Ba2PtCu [R3m]; r²SCAN+SOC; cell volume (hexagonal axes, Z = 3) 442.4 Å³